Calculated properties

With r²SCAN, we obtain for Cs2RbLuH6 (#38) a net moment of 0.00 μB/formula unit.